compound & symmetry & system & method & remark & formation energy [eV per atom] \\
\hline
La8CoAu2 & C2/m & - & r²SCAN & - & -0.32 \\
Nb2Te2Se & C2/m & - & LDA & - & -0.64 \\
CaTlH & P4/nmm & - & r²SCAN & - & -0.52 \\
Hf2Rh5P & Pbam & - & r²SCAN & - & -0.95 \\
K$_2$AlH$_5$ & #123 & - & HSEsol & - & -0.30 \\
Ag2 Be1 Ge1 S4 & No. 82 & - & r²SCAN+D3(BJ)-ATM & doubtful: it includes the strain energy of another functional's geometry & -0.59 \\
CrV2C & Cmcm & - & AM05 & doubtful: it includes the strain energy of another functional's geometry & -0.26 \\
ordered OsGe$_{0.5}$Si$_{0.5}$ & #4 & - & r²SCAN & - & -0.11 \\
V$_2$Co$_2$Au & #127 & - & r²SCAN & - & -0.03 \\
Rb2FeGeF6 & Immm & - & r²SCAN+U & - & -2.60 \\
W$_5$Nb$_3$ & #115 & - & WC & - & 0.16 \\
Tl$_2$SeS$_4$ & #12 & - & r²SCAN+rVV10 & - & -0.17 \\
C13H15N3O5 & P-1 & - & r²SCAN+rVV10 & - & -0.38 \\
Zr$_2$Ti$_2$IrCu & #123 & 1:1 superlattice & GGA-PBEsol & - & -0.39 \\
Ca$_2$Au$_{17}$ & #166 & - & r²SCAN+rVV10 & - & -0.24 \\
CsCl-type ScAl & - & - & r²SCAN & - & -0.47 \\
MgIn$_2$Se$_2$I$_2$ & #166 & - & r²SCAN+rVV10 & - & -0.89 \\
Zr$_2$Co$_2$Ag & #71 & - & r²SCAN & - & -0.10 \\
CaPt$_4$Si$_2$ & #136 & - & r²SCAN & - & -0.92 \\
Sr$_2$AgAuBi$_2$ & #8 & - & r²SCAN+D4 & doubtful: it includes the strain energy of another functional's geometry & -0.76 \\
PtPdV$_6$Si$_4$ & #6 & - & HSE & doubtful: it includes the strain energy of another functional's geometry & -0.54 \\
NbNi$_6$In & #123 & - & r²SCAN & - & -0.20 \\
Fe$_4$Ga$_3$ & #139 & - & GGA-PBEsol & - & -0.10 \\
TiV14W & Cmmm & - & r²SCAN & - & 0.01 \\